ordered AlP0.5As0.5 (P-4m2) / DFT (PBE) / cell volume V 88.60 Å³ / number of atoms in the cell 4
Hf2Ti2Al3 (P6/mmm) / HISS / cell volume V 124.3 Å³ / number of formula units Z 1
PtIr3Ge2Si2 (Amm2) / SevenNet-0 (machine-learned potential) / cell volume V (Z = 2) 237.3 Å³
Bi3SbS6 (R-3m) / r2SCAN+rVV10 / cell volume V (hexagonal axes) 1545 Å³ / number of atoms in the cell 60